Computed values

Formula	Symmetry	Theory	Remark	Result
rutile ruthenium(IV) oxide	-	DFT (PBEsol)	-	unit cell volume (Z = 2) 61.76 Å³
HfTiO4	R-3m	DFT (PBEsol)	-	unit cell volume (hexagonal axes) 178.9 Å³; number of atoms in the cell 18
Co4Ag3In3Sn2	R3m, #160	DFT (r2SCAN)	not the ground state; doubtful: the cell isn't fully relaxed	unit cell volume (hexagonal axes) 688.4 Å³; number of atoms in the cell 36
Li3Ga(BO3)2	P-1, #2	DFT (r2SCAN)	-	unit cell volume (Z = 2) 232.6 Å³
Ru4HfZrSi4	P4/mmm, #123	WC	-	unit cell volume 153.2 Å³; number of atoms in the cell 10
In2NBi	P3m1, #156	DFT (r2SCAN)	-	unit cell volume 192.5 Å³; number of atoms in the cell 8
ScHf2Zn9	C2/m, #12	SevenNet-0 (machine-learned potential)	-	unit cell volume (24 atoms) 395.5 Å³
EuPdBi	Pnma, #62	DFT (r2SCAN)	-	unit cell volume 303.5 Å³; number of formula units Z 4
Ba2GdSbO6 double perovskite	-	DFT (PBEsol)	-	unit cell volume 605.5 Å³; number of formula units Z 4
ordered Mg0.5Cd0.5Te	Pmc2_1, #26	DFT (PBEsol)	-	unit cell volume 270.6 Å³; number of atoms in the cell 8
Nb6RhAu	Pm-3, #200	DFT (r2SCAN)	-	unit cell volume (8 atoms) 139.1 Å³; volume per atom 17.39 Å³
Sc4AgZn2Al	R-3m	DFT (r2SCAN)	-	unit cell volume (hexagonal axes) 458.5 Å³; number of formula units Z 3
6H-cadmium iodide	P3m1, #156	PBE+D3(BJ)	-	unit cell volume (Z = 3) 318.5 Å³
TbMn2	Cmcm	DFT (r2SCAN)	-	unit cell volume 471.6 Å³; number of formula units Z 8; volume per atom 19.65 Å³
Hf5Sn3H8	P4/mmm, #123	DFT (r2SCAN)	-	unit cell volume (16 atoms) 207.5 Å³
IrNi5	P-62m, #189	hybrid DFT (HSE06)	doubtful	unit cell volume (Z = 1) 72.02 Å³